Simulation summary

| Crystal | Space group | Case | Method | Remark | Result |
|---|---|---|---|---|---|
| SrAgO2 | C2/m | - | r²SCAN | - | hole eff. mass (b direction) 0.37 mₑ; mh* at 10° from [10−1] 1.0 mₑ; mh* at 27° from [101] 3.9 mₑ |
| ordered Mg0.5Hg0.5O | R-3m | T = 300 K | r²SCAN | - | lattice thermal conductivity 22 W/(m·K); isotopically pure lattice thermal conductivity 22 W/(m·K); lattice thermal conductivity at a crystallite size of 100 nm 14 W/(m·K); thermal diffusivity due to phonons 8.8 mm²/s; constant-volume heat capacity 2.48 MJ/(m³ K); heat-capacity-weighted mean anharmonic linewidth relative to frequency (%) 2.0 |
| ordered In0.5Ga0.5O | I4/mcm | - | r2SCAN with independent particles and HSE06's gap, at long wavelengths | - | independent-particle birefringence Δn in the long-wavelength limit 0.806; zero-frequency IPA refractive index n(0) 2.56 |
| Zr2CrFe3 | R-3m | - | HSE | not the ground state | electronic density of states near the Fermi level (within about 0.2 eV) 0.457 states/eV per atom; spin polarization near the Fermi level -5.19 %; highest spin magnetic moment among all atomic sites 3.352 Bohr magnetons |
| ordered BeTe0.75Se0.25 | P-4m2 | Te_Se defect, at the chemical potential limit most favorable to the defect | r2SCAN with HSE06 band edges | Its formation energy is below zero at every Fermi level, so either the crystal takes up this defect in bulk, or a competing phase that would limit it isn't listed | formation energy with the Fermi level at midgap -0.16 eV |
| LaPt2B2C | I4/mmm | (112) surface | r²SCAN | - | surface energy per unit area 1.10 J m-2 |
| Pd7CuAs2 | I4/mmm | (100) surface, 4.0 Å film | r²SCAN | - | mean NN distance 2.467 Å; slab thickness d between the centres of the outermost atoms 2.782 Å; shortest interatomic distance d_min 2.429 Å |
| CaLaCuIn | F-43m | - | r²SCAN | - | shortest Ca–In distance 3.27 Å; shortest La–Cu distance 3.27 Å |
| Ta2NbRh | Fm-3m | - | r²SCAN | - | reflectance at a wavelength of 450 nm 66 %; reflectance at a wavelength of 550 nm 69 %; reflectance at a wavelength of 633 nm 66 %; reflectance at a wavelength of 650 nm 63 % |
| Ba6Mg5Zn | Cmmm | - | r²SCAN | - | mean Bader basin volume V_Bader of Ba 35.9 Å3; mean Bader basin volume V_Bader of Mg 45.6 Å3; mean Bader basin volume V_Bader of Zn 43.1 Å3 |
| stannite Cu2CdGeSe4 | - | As_Se defect, 1 out of 16 | r2SCAN+SOC | doubtful: it includes the strain energy of another functional's geometry | energy of substitution 1.02 eV |
| Cu2B2SeS3 | C2 | V_Cu defect, at the chemical potential limit most favorable to the defect | r2SCAN with HSE06 band edges | - | E_f(q = 0, EF = E_VBM) 0.71 eV; E_f(q = -1, EF = E_VBM) 0.80 eV |